Simulation summary

| Compound | Symmetry | Theory | Result |
|---|---|---|---|
| CoPd$_2$Sn$_6$ | P2$_1$/c, no. 14 | r²SCAN | closest Co–Sn contact distance 2.54 Å; closest Pd–Sn contact distance 2.68 Å |
| Au2InSb | Amm2 | r²SCAN | closest Au–Sb contact distance 2.78 Å; closest Au–In contact distance 2.83 Å |
| FeNi$_{12}$Zn$_3$ | P4/mmm, no. 123 | r²SCAN | closest Fe–Ni contact distance 2.47 Å; Ni–Ni nearest-neighbor distance 2.47 Å; closest Ni–Zn contact distance 2.49 Å |
| CsBiSnSe$_4$ | P2$_1$/m, no. 11 | r²SCAN+rVV10 | closest Sn–Se contact distance 2.48 Å; closest Bi–Se contact distance 2.83 Å; closest Cs–Se contact distance 3.42 Å |
| AgTaO3 | R-3 | r²SCAN | closest Ta–O contact distance 1.92 Å; closest Ag–O contact distance 2.41 Å |
| Ti5BBi3 | P63/mcm | r²SCAN | closest Ti–B contact distance 2.28 Å; Ti–Ti nearest-neighbor distance 2.76 Å; closest Ti–Bi contact distance 2.84 Å |
| TaCrMn$_4$ | F-43m, no. 216 | r²SCAN | Mn–Mn nearest-neighbor distance 2.42 Å; closest Cr–Mn contact distance 2.86 Å; closest Ta–Mn contact distance 2.86 Å |
| V$_6$Fe$_5$Co | Immm, no. 71 | r²SCAN | closest V–Fe contact distance 2.49 Å; closest V–Co contact distance 2.53 Å |
| TiMoCr$_4$ | F-43m, no. 216 | r²SCAN | Cr–Cr nearest-neighbor distance 2.40 Å; closest Mo–Cr contact distance 2.81 Å; closest Ti–Cr contact distance 2.82 Å |
| Na$_2$CdMnBr$_6$ | R3, no. 146 | r²SCAN+U+rVV10 | closest Mn–Br contact distance 2.67 Å; closest Cd–Br contact distance 2.74 Å; closest Na–Br contact distance 2.86 Å |
| C28H22N2O18Sm2 | P-1 | r²SCAN+rVV10 | closest H–O contact distance 0.97 Å; closest H–C contact distance 1.08 Å; closest C–O contact distance 1.24 Å; C–C nearest-neighbor distance 1.36 Å; closest N–C contact distance 1.36 Å; closest Sm–O contact distance 2.39 Å |
| CuInTe2 | Pmn21 | r²SCAN+rVV10 | closest Cu–Te contact distance 2.56 Å; closest In–Te contact distance 2.74 Å |
| TlWF6 | P-1 | r²SCAN+U | closest W–F contact distance 1.89 Å; closest Tl–F contact distance 2.95 Å |
| ZrMo3B2C2 | Amm2 | r²SCAN | B–B nearest-neighbor distance 1.88 Å; closest Mo–C contact distance 2.02 Å; closest Zr–C contact distance 2.23 Å |
| Ba$_2$Ag$_5$Al$_3$ | Ibam, no. 72 | r²SCAN | closest Ag–Al contact distance 2.66 Å; closest Ba–Ag contact distance 3.30 Å |
| Fe2RuI8 | C2/m | r²SCAN+U+rVV10 | closest Fe–I contact distance 2.52 Å; closest Ru–I contact distance 2.71 Å |
| Cs$_3$Y$_2$BiSe$_6$ | C2/m, no. 12 | r²SCAN+rVV10 | closest Y–Se contact distance 2.89 Å; closest Bi–Se contact distance 2.96 Å; closest Cs–Se contact distance 3.53 Å |
| YbFe$_4$Cm$_3$O$_{12}$ | Pm, no. 6 | r²SCAN+U | closest Fe–O contact distance 1.99 Å; closest Yb–O contact distance 2.20 Å; minimum Cm–O interatomic distance 2.31 Å |
| C4H12BN | P-1 | r²SCAN+rVV10 | closest H–N contact distance 1.02 Å; closest C–H contact distance 1.09 Å; closest H–B contact distance 1.22 Å |
| Li2Pt2Zn3Al | P-4m2 | r²SCAN | closest Li–Zn contact distance 2.58 Å; closest Pt–Al contact distance 2.59 Å; closest Pt–Zn contact distance 2.59 Å |
| C$_{13}$H$_{12}$F$_3$N$_5$ | P-1, no. 2 | r²SCAN+rVV10 | closest C–H contact distance 1.08 Å; closest C–N contact distance 1.32 Å; closest C–F contact distance 1.35 Å; N–N nearest-neighbor distance 1.35 Å; C–C nearest-neighbor distance 1.38 Å |
| TiTaW2 | F-43m | r²SCAN | closest Ta–W contact distance 2.77 Å; closest Ti–Ta contact distance 2.77 Å; W–W nearest-neighbor distance 2.77 Å |
| SrScS$_2$ | R-3m, no. 166 | r²SCAN | closest Sc–S contact distance 2.67 Å; closest Sr–S contact distance 2.93 Å |
| NaLiGe$_2$Br$_6$ | C2/c, no. 15 | r²SCAN+rVV10 | closest Ge–Br contact distance 2.53 Å; closest Li–Br contact distance 2.62 Å; closest Na–Br contact distance 2.89 Å |